Simulation summary

According to DFT-r2SCAN, Ca2Cu7Ga3 (P2/m) has an interband contribution to ε_2 at 0.5 eV of 82, an interband contribution to ε_2 at 0.75 eV of 52, an interband contribution to ε_2 at 1 eV of 27, an interband contribution to ε_2 at 1.25 eV of 17, an interband contribution to ε_2 at 1.5 eV of 11 and an interband contribution to ε_2 at 2 eV of 6.8.